According to r²SCAN+rVV10, cubic TiN (100)/cubic SrS (100) (remark: this method failed a lab check: work of separation) has an interfacial work of separation of 0.587 J m-2.